Computed values

Within r2SCAN, C5 Y4(201) in Pbam is found to have a workfunction of 2.43 eV.

Ca1 Pt2 Sc2 in I4/mmm was studied in r2SCAN, where its unscreened free-carrier plasma energy ħω_p equals 3.47 eV, its smallest eigenvalue of the unscreened plasma frequency tensor equals 3.19 eV, its first (lowest) plasmon energy equals 10.93 eV, its plasmonic FOM (−Re ε/Im ε) at 633 nm equals 0.25, its absorptance averaged over the solar spectrum in the opaque limit equals 48 % and its light transmittance τ_v of a 10 nm layer equals 39 %.

Al4 Cd1 S1 Sb4 in R3m was studied in AMSET without the carriers' screening of phonons (r²SCAN's bands fitted to HSE06's, with spin-orbit coupling), where its hole mobility at 600 K (AMSET) equals 89 cm2/V·s, its AMSET-calculated p-type power factor maximized over carrier concentration at 600 K equals 6.4 μW/(cm K²), its Seebeck coefficient calculated with AMSET at 600 K and a hole concentration of 10¹⁹ cm⁻³ equals 260 μV K⁻¹, its ZT_max (p-type, T = 600 K, κ_ph assumed) equals 0.32, its μ_h (AMSET, 600 K, second-best axis) equals 132 cm2/V·s and its polar optical phonon scattering rate of holes in the pure crystal at 600 K equals 42.7 per ps.

Within r²SCAN+rVV10, Ba6N3I2Cl in P-3m1 is found to have a conduction-band effective mass of 0.66 m_0.

Ag1 Cr5 S8 in P21/m was studied in r²SCAN shifted to the HSE06 gap, where its calculated optical absorption onset relative to E_g equals 0.22 eV, its photon energy at which the direct absorption coefficient reaches 10 μm⁻¹ equals 1.81 eV, its 589 nm absorption coefficient due to k-conserving transitions equals 15 per μm and its maximum theoretical PV efficiency for a 0.5-micrometer-thick absorber (direct absorption only) equals 25.7 %.

Within r²SCAN+rVV10, K1 La1 Se2 in R-3m is found to have a minimum La–Se interatomic distance of 3.02 Å and a minimum K–Se interatomic distance of 3.33 Å.

Within r²SCAN+rVV10 shifted to the HSE06 gap, Cu2 I3 Rb1 in Pnma is found to have a real part of the refractive index for E ∥ a at 589 nm of 2.13, a RI at 589 nm (along b) of 2.08 and a refractive index for 589 nm light polarised parallel to the c-axis of 2.18.

Ag1 F6 K1 Si1 in P312 was studied in HISS, where its calculated lowest direct bandgap equals 6.371 eV.

Within r2SCAN, N3 P1 Th3 in R-3 is found to have an energy above the ground-state hull of 22 meV atom⁻¹, an atomization energy per atom of 6.91 eV/atom, a density ρ of 8.62 g/cm^3 and an E_form (SOC) of -1.830 eV/atom.

Within r²SCAN+D3(BJ), Pt2 S1 Se1 Sn1 Te4 in Cm is found to have a lattice parameter a of 20.34 Å, a unit-cell parameter b of 3.943 Å, a lattice constant c of 5.785 Å, a density ρ of 8.091 g/cm^3, a ⟨d_NN⟩ of 2.594 Å and an interaxial angle β in the conventional cell of 90.49 degrees.

Within HSE06, substitutional Hf on the Sn site (Hf_Sn) in melt-quenched amorphous O0.6Zn0.2Sn0.2 (remark: this method failed its lab check; a learned potential made the glass) is found to have a SD of the (+1/0) level above E_V over sites of 0.22 eV.

Within HSEsol, As6 Ba3 Cd5 Mg1 in I-4m2 is found to have a calculated band gap of 0.42 eV.